First-principles data

Q: What does HSE06, on the structure from r2SCANh give for Li$_2$TeO$_4$ (P4$_1$22)?
A: The ε$_∞$ (HSE06) is 3.03.